First-principles data

crystal  symmetry  method  Debye-averaged speed of sound [km/s]  max. P-wave velocity V<sub>P</sub> over all directions [km/s]  lowest elastic wave velocity along any direction [km/s]  acoustic impedance Z (polycrystal) [MRayl]  Cahill minimum thermal conductivity κ<sub>min</sub> at room temperature [W m⁻¹ K⁻¹]
wolframite-type ScNbO4  P2/c  DFT-r2SCAN  4.20  8.53  2.83  36.1  1.28